Simulation summary

hexagonal strontium aluminate (P63), La substitutional on Sr (La_Sr), site 2a at 0 0 0, in the growth that favours it most by r2SCAN with HSE06 band edges (remark: further charges may be stable) => E_form (EF at midgap) -0.98 eV
TeSe2 (C2) by r2SCAN+rVV10 => mean force-constant self-term for Te 91 N/m, mean force-constant self-term for Se 88 N/m